Simulation summary

rVV10 predicts that ThOHCl [R-3m, No. 166] has a volume of the unit cell (hexagonal axes) of 409.2 Å³ and a number of atoms in the cell of 24.
PBEsol gives Pd4Ag [Immm, No. 71] a conventional cell volume of 149.3 Å³, a number of formula units Z of 2 and a volume per atom of 14.93 Å³.
LDA predicts that InSbSTe2 [R3m] has a unit cell volume (hexagonal axes) of 408.1 Å³ and a number of formula units Z of 3.
r2SCAN predicts that BaYSb [I4/mmm, No. 139] has a unit-cell volume of 436.7 Å³ and a number of atoms in the cell of 12.
PBEsol predicts that MoFeB [P-62m] has a unit cell volume of 91.28 Å³ and a number of atoms in the cell of 9.
r²SCAN-L predicts that Al2TaNbSe8 [Immm, No. 71] has a unit cell volume of 559.3 Å³ and a number of formula units Z of 2.
r2SCAN gives K6MgSi8 [Pa-3, No. 205] a volume of the unit cell of 2020 Å³ and a number of atoms in the cell of 60.
r2SCAN gives Ti4O [Pmmm, No. 47] a unit cell volume of 211.8 Å³ and a number of atoms in the cell of 15.
HSEsol predicts that Sr3Fe2O4Br2 [I4/mmm] has a conventional cell volume (Z = 2) of 373.3 Å³ and a volume per atom of 16.97 Å³.
PBEsol predicts that In5N4As [Imm2, No. 44] has a unit cell volume of 348.6 Å³, a number of formula units Z of 2 and a volume per atom of 17.43 Å³.
r2SCAN gives CaPt3Ga2 [P6/mmm, No. 191] a unit cell volume (Z = 1) of 106.8 Å³.
MS0 gives MgBiO3 [R3, No. 146] a volume of the conventional unit cell (hexagonal axes) of 380.9 Å³ and a number of formula units Z of 6.